Simulation summary

zincblende SZn in F-43m by MACE-MPA-0 (machine-learned potential) -> cell volume V 161.7 Å³, number of formula units Z 4, volume per atom 20.21 Å³
LaY2Ga6 in R-3m by SevenNet-0 (machine-learned potential) -> unit cell volume (hexagonal axes, 27 atoms) 598.2 Å³
IOPbTl in C2/m by r2SCAN+rVV10 -> unit cell volume 929.9 Å³, number of formula units Z 8
Mn3TeO6 in R-3 by PBEsol -> cell volume V (hexagonal axes) 721.2 Å³, number of formula units Z 6, volume per atom 12.02 Å³
rock-salt LuS in Fm-3m by revTPSS -> unit-cell volume (Z = 4) 152.9 Å³
MoNbW in I4mm by r2SCAN+SOC -> unit cell volume (6 atoms) 98.53 Å³
TaW$_3$ in R-3m by PET-OMAD-S (machine-learned potential) -> conventional cell volume (hexagonal axes, Z = 3) 193.3 Å³, volume per atom 16.11 Å³
CaNi$_5$ in P6/mmm by PBEsol -> unit-cell volume 78.73 Å³, number of atoms in the cell 6
CrNb$_2$Ti in P4/mmm by MS0 -> unit cell volume 64.25 Å³, number of atoms in the cell 4
CsMoNbTe$_4$ in Pbcm by HSE06 -> cell volume 912.8 Å³, number of formula units Z 4
RuYZn in P-6m2 by PET-OMAD-S (machine-learned potential) -> cell volume 56.04 Å³, number of atoms in the cell 3
Ca$_2$CdPt$_2$ in C2/m by r²SCAN -> unit cell volume 222.7 Å³, number of atoms in the cell 10, volume per atom 22.27 Å³
BFHO$_4$V in P2$_1$2$_1$2$_1$ by r2SCAN+U+rVV10 -> cell volume 299.2 Å³, number of formula units Z 4
In2Al2As3P in Amm2 by r2SCAN+D3(BJ) -> unit cell volume 391.8 Å³, number of formula units Z 2
CHf$_2$N$_2$Nb$_2$ in Imm2 by r2SCAN+SOC -> unit cell volume 179.8 Å³, number of atoms in the cell 14
Hf3Zr3CoIn2 in P-62m by mBEEF -> unit cell volume (Z = 1) 185.8 Å³, volume per atom 20.64 Å³